| compound | symmetry | functional | remark | result |
|---|---|---|---|---|
| LaHg3Al | I4mm | HSE06 | - | volume of the unit cell 241.8 Å³; number of formula units Z 2 |
| BaSnScNbO$_6$ | R3m | r²SCAN | - | volume of the unit cell (hexagonal axes) 419.7 Å³; number of formula units Z 3 |
| SiPd$_2$ | I4/mmm | PBEsol | - | volume of the unit cell (Z = 2) 82.71 Å³ |
| TaCu | R$\bar{3}$m | PBE | - | volume of the unit cell (hexagonal axes) 94.26 Å³; number of formula units Z 3; volume per atom 15.71 Å³ |
| AgCoSeS | Cm | r2SCAN+rVV10 | - | volume of the unit cell 438.4 Å³; number of atoms in the cell 24 |
| Sc2O3 | R-3 | MACE-MPA-0 (machine-learned potential) | - | volume of the unit cell (hexagonal axes, 30 atoms) 379.4 Å³ |
| C5H4N2Se2 | P21/m | rVV10 | - | volume of the unit cell (Z = 2) 312.8 Å³ |
| NiAs-type AlAs | P6$_3$/mmc | GFN1-xTB (tight binding) | doubtful: it relaxed to a cell whose proportions differ from the given one's by over 8% | volume of the unit cell (Z = 2) 66.99 Å³; volume per atom 16.75 Å³ |
| Ga$_2$PCl | P3m1 | rev-vdW-DF2 | - | volume of the unit cell (16 atoms) 430.4 Å³; volume per atom 26.90 Å³ |
| Ta$_2$Ni$_2$AlIn | P$\bar{4}$m2 | SevenNet-l3i5 (machine-learned potential) | - | volume of the unit cell 100.9 Å³; number of formula units Z 1 |
| 4H-ZnSe | - | Stillinger-Weber (force field) | - | volume of the unit cell 182.2 Å³; number of atoms in the cell 8 |
| 2H-AuAlO$_2$ | P6$_3$/mmc | LDA | - | volume of the unit cell 87.24 Å³; number of formula units Z 2 |
| K$_3$YF$_6$ | P2$_1$/c | vdW-DF3-opt2 | - | volume of the unit cell 367.8 Å³; number of formula units Z 2 |
| MgBeZn$_2$Te$_4$ | Pm | r²SCAN | - | volume of the unit cell 224.8 Å³; number of formula units Z 1 |
| BaSr$_3$O$_4$ | Cmmm | HSE06 | - | volume of the unit cell 290.0 Å³; number of formula units Z 2 |
| ScAgAl | Amm2 | HISS | - | volume of the unit cell (6 atoms) 113.9 Å³ |
| szomolnokite (FeSO4·H2O) | C2/c | AM05 | - | volume of the unit cell 369.7 Å³; number of atoms in the cell 36 |
| Ti3Sn | Pm-3m | MS-B86bl | - | volume of the unit cell (Z = 1) 72.02 Å³; volume per atom 18.00 Å³ |
| Pd$_5$Pb$_3$ | Pmmn | r²SCAN | - | volume of the unit cell (Z = 4) 607.4 Å³ |
| SiB12C2 | Cm | r²SCAN | - | volume of the unit cell 228.0 Å³; number of atoms in the cell 30; volume per atom 7.600 Å³ |
| Sn2CO6 | C222 | PBE | - | volume of the unit cell (Z = 2) 301.2 Å³ |
| Cs2AgSbCl6 double perovskite | Fm-3m | PET-OMat-S (machine-learned potential) | - | volume of the unit cell 1274 Å³; number of formula units Z 4 |
| Ba$_3$Mg$_2$ZnCu$_6$ | C2/m | PBEsol | - | volume of the unit cell 554.0 Å³; number of formula units Z 2 |
| CsAu$_2$P | P4/nmm | r2SCAN+rVV10 | - | volume of the unit cell 227.3 Å³; number of atoms in the cell 8; volume per atom 28.41 Å³ |
| Cs$_2$ZnSiO$_4$ | I$\bar{4}$ | LDA | - | volume of the unit cell (16 atoms) 256.6 Å³ |
| CaFeGeO$_4$ | Pnma | PBE+U | - | volume of the unit cell (28 atoms) 380.2 Å³ |
| SrZnSn | P6$_3$/mmc | r2SCAN+rVV10+SOC | - | volume of the unit cell 166.1 Å³; number of atoms in the cell 6; volume per atom 27.69 Å³ |
| GaPuF$_6$ | Fm$\bar{3}$m | r2SCAN+U | - | volume of the unit cell 585.0 Å³; number of formula units Z 4 |
| Ti$_7$FeCo$_5$ | Cm | SevenNet-0 (machine-learned potential) | - | volume of the unit cell (26 atoms) 350.9 Å³ |
| Mo$_2$IrNi | Pmm2 | optB86b-vdW | - | volume of the unit cell 56.02 Å³; number of formula units Z 1 |
| TiMoH$_2$S$_2$ | Pmc2$_1$ | r2SCAN+rVV10 | - | volume of the unit cell (Z = 2) 139.1 Å³ |
| Y$_4$Au$_{10}$Cd$_3$ | Cmce | r²SCAN | - | volume of the unit cell 1392 Å³; number of atoms in the cell 68; volume per atom 20.47 Å³ |